Calculated properties

Crystal, Space group, Theory, Remark, Result
PuAg2NaBr6, R-3, HSE06, -, calculated minimum direct band gap 3.28 eV
Ir4NiFe3, I4/mmm, r²SCAN, -, ΔHf -0.13 eV/atom
β-W(100)/ScN(100), -, r2SCAN+rVV10 with HSE06 band edges, this method failed a lab check: a barrier's change between two metals on one substrate, ΦBn -0.0631 eV; ΦBp 0.986 eV
CsN2, I4/mmm, r²SCAN, -, "near-Fermi-level density of states (DOS, window half-width ≈ 0.2 eV) 0.654 states/eV per atom; average Fermi velocity 3.792 10⁵ m/s; orientationally averaged unscreened plasma frequency 3.363 eV; free-carrier plasma energy in the ab plane 2.905 eV; unscreened plasma frequency along c 4.128 eV; (ρλ)_avg over directions 18.95 10⁻¹⁶ Ω m²"
K4V2O19S4, P-1, r²SCAN, -, elastic stiffness C24 3.0 GPa; elastic stiffness C25 1.2 GPa; elastic stiffness C26 0.5 GPa; elastic stiffness C34 -3.1 GPa; elastic stiffness C35 2.0 GPa; elastic stiffness C36 -0.2 GPa
cerium monotelluride, Pm-3m, r2SCAN+rVV10, -, average Bader charge of Ce 1.25 e; average Bader charge of Te -1.25 e
Sn2Cu2Gd, P4/nmm, r²SCAN, -, volume per atom 20.4 Å³ per atom
Zn13Pt2, P-1, r²SCAN, -, DOS(EF) 0.21 per eV per atom